Calculated properties

NpSm3K4S8 [R-3m, No. 166] was studied in r2SCAN+rVV10, where its me* in the ab plane equals 0.49 m_0 and its electron effective mass along c equals 0.77 m_0.

Within r2SCAN, Na3Cr2TiS6 [C2/m] is found to have an effective electron mass in the a direction of 0.85 m_0 and an electron effective mass along b of 2.4 m_0.

TcRb2F6 [P-3m1, No. 164] was studied in r2SCAN, where its me* in the ab plane equals 30 m_0.

Within r2SCAN+rVV10, C12H12ClFN2O3 [P-1, No. 2] is found to have an electron mass 18° off the [110] direction of 4.1 m_0 and an electron mass 22° off the [1−10] direction of 20 m_0.

Within r2SCAN, Y2Ag5F12 [C2/m] is found to have an electron effective mass along b of 12 m_0.

Within r2SCAN+rVV10, TlTiSbO4 [P21/m] is found to have an electron effective mass along b of 0.71 m_0, an electron effective mass perpendicular to the ab plane of 2.4 m_0 and an effective electron mass in the a direction of 7.2 m_0.

Within r2SCAN, potassium hydrogen selenite [P-1, No. 2] is found to have an electron effective mass in a direction tilted 8 degrees from the c axis of 1.1 m_0, a conduction-band effective mass 7° off the ac-plane normal of 1.4 m_0 and an effective mass of conduction electrons along a direction inclined 8° to the reciprocal lattice vector a* of 4.3 m_0.

Within r2SCAN+U, WCr2MnO8 [Cmmm, No. 65] is found to have an electron effective mass along c of 0.74 m_0, an electron effective mass along b of 2.1 m_0 and an effective electron mass in the a direction of 5.0 m_0.